CsHg2MnBr8 in P-1 was studied in r2SCAN+U+rVV10, where its field gradient Vzz (Cs) equals -1.54 ×10²¹ V/m², its field gradient's asymmetry (Cs) equals 0.86, its quadrupole coupling size (Cs) equals 0.128 MHz and its highest NQR line (Cs) equals 0.025 MHz.
Cs2NaFeF6 in Fm-3m was studied in r2SCAN+U, where its bulk modulus equals 42 GPa.
Within r2SCAN shifted to the HSE06 gap, rhombohedral Y2ScInS6 in R3 is found to have an onset of direct absorption at 1 per μm of 2.93 eV, a calculated onset above band gap of 0.29 eV, an onset of direct absorption at 10 per μm of 3.15 eV, a direct absorption at 589 nm of 0.00 per μm and an efficiency of an ideal solar cell 0.5 μm thick by direct absorption of 4.7 %.
Within r2SCAN meta-GGA, orthorhombic Ti2WSi6 in C222 is found to have a reflectance (450 nm) of 49 %, a reflectance (550 nm) of 49 %, a reflectance (633 nm) of 43 % and a reflectance (650 nm) of 44 %.
tetragonal SrCu2Al2 in I4/mmm was studied in r2SCAN meta-GGA, where its states at the Fermi level equals 0.49 per eV per atom.
tetragonal YbRuIrGe2 in I-4m2 was studied in r2SCAN meta-GGA, where its site moments (Yb) equals 0.25 μB.
Within PET-OMat-S (machine-learned potential), tetragonal LaRhAu2 in I4/mmm is found to have a lowest optical phonon at the zone centre (negative if imaginary) of 60.86 cm⁻¹.
Within HSE06 hybrid DFT, C8H10Cl2O4Pb2 in P21/c is found to have a calculated band gap of 4.9 eV.
monoclinic MgNbO3F in C2/m was studied in r2SCAN meta-GGA, where its mean Bader basin volume (Mg) equals 4.7 Å³, its mean Bader basin volume (Nb) equals 9.9 Å³, its mean Bader basin volume (O) equals 16.3 Å³ and its mean Bader basin volume (F) equals 14.0 Å³.
Sc/BeTe(001) was studied in r2SCAN with HSE06 band edges (remark: this method failed a lab check: a barrier's change between two contacts on one III–V crystal; this method failed a lab check: a barrier's change between two nitrides or other such compounds on Si or Ge), where its electron barrier equals 0.478 eV and its hole barrier equals 1.93 eV.
A N substitutional on S in 2H-SnS2 in P-3m1 was studied in HSE06 hybrid DFT, where its emission width at 300 K (hole capture at charge -1) equals 0.45 eV.
Within GGA-PBEsol, SrCa2N2 in P-3m1 is found to have a lowest optical phonon at the zone centre (negative if imaginary) of 81.31 cm⁻¹, a mean electronic relative permittivity of 6.156 and a long-wavelength refractive index (mean over directions) of 2.481.
Within r2SCAN with HSE06 band edges, an Al monovacancy in tetragonal Ti2Ni2AlBi in I-42d (in the growth that favours it most) is found to have a formation energy with Fermi level at valence band top (charge +3) of 2.70 eV, a formation energy with Fermi level at valence band top (charge +2) of 2.91 eV, a formation energy with Fermi level at valence band top (charge +1) of 3.21 eV, a formation energy with Fermi level at valence band top (charge 0) of 3.61 eV, a formation energy with Fermi level at valence band top (charge -1) of 4.31 eV and a formation energy with Fermi level at valence band top (charge -2) of 5.11 eV.
tetragonal CoCuAl2 in I4/mmm (+2% uniaxial strain along [110]) was studied in AM05, where its density of states within about 0.2 eV of the Fermi level equals 0.486 states/eV per atom.
Within DFT-LDA, orthorhombic ZrZnPbAl in Pmmm is found to have an energy of formation of -0.2 eV per atom.
Within r2SCAN+rVV10, rhombohedral ordered Cs0.5Na0.5BaCl3 in R3 is found to have an energy above hull of 119 meV/atom, a cohesive energy of 4.02 eV/atom and a density of 2.99 g/cm³.
Within PBEsol+DMFT, orthorhombic RuSi in Cmcm is found to have a largest lasting moment of a d shell in the paramagnet of 0.122 μB, a largest instantaneous moment of a d shell of 1.454 μB and a mass enhancement of the quasiparticles of 1.184.
Within r2SCAN+rVV10, triclinic C10H18Cu2N4O10 in P-1 is found to have a bulk modulus of 26 GPa.
Within r2SCAN meta-GGA, monoclinic Ga2Si2O7 in C2/m is found to have an electronic permittivity of 3.22, an ionic permittivity of 9.17, a refractive index of 1.79, a birefringence of 0.069, a reflectance below the gap of 0.081 and an electronic polarisability of 11.6 Å³ per formula unit.
orthorhombic In3Te3I in Pnma was studied in r2SCAN+rVV10 shifted to the HSE06 gap, where its calculated onset above band gap equals 0.15 eV, its onset of direct absorption at 10 per μm equals 2.67 eV, its direct absorption at 589 nm equals 0.70 per μm and its efficiency of an ideal solar cell 0.5 μm thick by direct absorption equals 19.0 %.
Within optB88-vdW, CdCl2-type CoCl2 is found to have a spin moment of Co of 2.49 μB. As measured, CoCl2 (R-3m) has an ordered moment of 3.15 μB (for Co, 4.2 K).
Within r2SCAN meta-GGA, hexagonal Mg3Ga in P6_3/mmc is found to have a unscreened plasma energy of free electrons of 6.89 eV, a least unscreened plasma energy over polarisations of 6.77 eV, a lowest plasmon of 12.25 eV, a plasmonic quality −ε1/ε2 at 633 nm of 0.80, a sunlight absorbed by an opaque piece of 20 % and a daylight through a 10 nm film of 12 %.
cubic Fr2RbHgF6 in Fm-3m was studied in r2SCAN meta-GGA, where its energy above hull equals 0.0 meV/atom, its density equals 6.27 g/cm³ and its formation energy with spin-orbit coupling equals -2.315 eV/atom.
orthorhombic KPb2AcCl8 in Pmmm was studied in r2SCAN+rVV10, where its calculated band gap equals 3.8 eV.
Pt(111) on Bi4Se3(0001) was studied in r2SCAN+rVV10, where its work of separation equals 1.72 J/m², its shortest distance across equals 2.66 Å and its contact potential equals 1.42 eV.
Within r2SCAN meta-GGA, tetragonal Hf4FeAl in P4/mcc is found to have a plasma frequency of 2.51 eV, a rms Fermi velocity of 2.64 ×10⁵ m/s, a resistivity times mean free path of 23.0 ×10⁻¹⁶ Ω m², a lowest plasma frequency of 2.10 eV, a highest plasma frequency of 3.17 eV and a resistivity times mean free path along best axis of 16.2 ×10⁻¹⁶ Ω m².
tetragonal ScRu4Ge3 in I4/mmm was studied in r2SCAN meta-GGA, where its mean Bader charge (Sc) equals 1.50 e, its mean Bader charge (Ru) equals -0.57 e and its mean Bader charge (Ge) equals 0.26 e.
monoclinic NbV2Al2 in C2/m was studied in r2SCAN meta-GGA, where its colour CIELAB (L*) equals 78, its colour CIELAB (a*) equals 2, its colour CIELAB (b*) equals 0.00 and its colour CIELAB (C*) equals 2.
rhombohedral AgGaO2 in R3m was studied in r2SCAN meta-GGA, where its electron density of states mass equals 0.25 m_e, its effective density of conduction states at 300 K equals 3.1e+18 per cm³, its hole mass equals 1.7 m_e, its hole density of states mass equals 5.6 m_e, its effective density of valence states at 300 K equals 3.4e+20 per cm³ and its distance to the next valence band equals 0.62 eV.
Within HSE06 with spin–orbit coupling, p-type conduction in rhombohedral CsPbF3 in R3c is found to have a highest power factor over relaxation time (with a coefficient of at least 100 microvolt per K, 900 K) of 17 ×10¹⁰ W/(m K² s).
Within r2SCAN+rVV10, amorphous niobium hafnium lead oxide (Hf/(Nb+Hf+Pb) = 0.23, Pb/(Nb+Hf+Pb) = 0.1) (remark: a learned potential made the glass) is found to have a density of 5.654 g/cm³, a Young's modulus of 70.936 GPa, a mean coordination of the cations of 5.769, a mean bond length of 2.051 Å and a formation energy of -2.950 eV/atom.
The (001) surface of EuAuIn2 in Cmcm (ending in half a plane of In over EuAu) was studied in r2SCAN meta-GGA, where its work function equals 3.7 eV.